DFT results

Pt14PTe13 (R3, rhombohedral)
functional: DFT (r2SCAN)
unit-cell volume (hexagonal axes): 1971 Å³
number of formula units Z: 3

Hg5S3Te2 (Imm2, orthorhombic)
functional: DFT (PBEsol)
unit-cell volume: 572.9 Å³
number of formula units Z: 2
volume per atom: 28.65 Å³

SmInS3 (Pnma, orthorhombic)
functional: r²SCAN+rVV10
unit-cell volume (20 atoms): 417.2 Å³
volume per atom: 20.86 Å³

CsNiSnO4 (P21, monoclinic)
functional: PBE+U
unit-cell volume (14 atoms): 281.0 Å³

CdAl2GeN4 (Cmc21, orthorhombic)
functional: DFT (r2SCAN)
unit-cell volume: 374.7 Å³
number of atoms in the cell: 32
volume per atom: 11.71 Å³

HfZrAu2 (P4mm)
functional: DFT (r2SCAN)
unit-cell volume (4 atoms): 78.44 Å³
volume per atom: 19.61 Å³

Li2CaB4C4 (P2/c, monoclinic)
functional: r²SCAN+rVV10
unit-cell volume: 203.1 Å³
number of atoms in the cell: 22
volume per atom: 9.230 Å³

LiCaAs (Pnma, orthorhombic)
functional: hybrid DFT (HSE06)
unit-cell volume: 246.1 Å³
number of formula units Z: 4